Computed values

We ran Meep, on r²SCAN+rVV10 with the gap of HSE06 on BaMg5Bi4 [P-3m1] and found that its contrast of the mask's dense lines is 92.7 % and its mask's difference in best focus between two pitches is 16.4 nm.